Simulation summary

tetragonal Zn4P2Se [I-4m2, #119] by r²SCAN -> total magnetic moment 0.00 μB per formula unit
monoclinic Ti17O47 [P2/m, #10] by LDA -> total magnetic moment 0.15 μB per formula unit
La2Ga2Si [Cmcm] by r²SCAN -> total magnetic moment 0.51 μB per formula unit
tetragonal Co2RuPd2 [I4/mmm, #139] by r²SCAN -> total magnetic moment 0.00 μB per formula unit
LiMgN [Fddd] by r²SCAN+rVV10 -> total magnetic moment 0.00 μB per formula unit
orthorhombic Ba2TaO3N [Pnma, #62] by r²SCAN -> total magnetic moment 0.00 μB per formula unit
Sr-åkermanite (Sr2MgSi2O7) by r²SCAN -> total magnetic moment 0.00 μB per formula unit
hexagonal Nb6Si2B [P-62m, #189] by r²SCAN -> total magnetic moment 0.00 μB per formula unit